DFT results

WPtPd in Imm2, No. 44
functional: PBEsol+DMFT
γ: 4.017 mJ/(mol K²)

Ti2TaMn3 in P4/mmm, (110) surface, 4.2 Å film
functional: PBEsol+DMFT
γ: 25.818 mJ/(mol K²)

CoAu5In2Bi2 in P3m1, at 0.5 GPa
functional: PBEsol+DMFT
γ: 13.54 mJ/(mol K²)

Ni2AuIn4, (10-11) film, about 7 Å thick (on the ordered crystal's own axes), with Sn for the outermost In
functional: PBEsol+DMFT
γ: 9.863 mJ/(mol K²)

MgLaNi2Al2 in P-3m1, No. 164
functional: PBEsol+DMFT
γ: 10.578 mJ/(mol K²)

RhPt in Pm-3m, No. 221
functional: PBEsol+DMFT
γ: 8.714 mJ/(mol K²)

IrRh5Ni3 in P31m, No. 157, cell parameters taken from Co5IrNi3
functional: PBEsol+DMFT
γ: 36.288 mJ/(mol K²)

NbTa2W3 in P4/mmm
functional: PBEsol+DMFT
γ: 10.764 mJ/(mol K²)

Ti2Se in P63/mmc
functional: PBEsol+DMFT
γ: 5.190 mJ/(mol K²)

W3TiSi8 in P4/mmm, No. 123
functional: PBEsol+DMFT
γ: 6.05 mJ/(mol K²)

Co2PtGa3 in P4/mmm, No. 123
functional: PBEsol+DMFT
γ: 6.006 mJ/(mol K²)

NbWGe in P-62m, No. 189
functional: PBEsol+DMFT
γ: 2.352 mJ/(mol K²)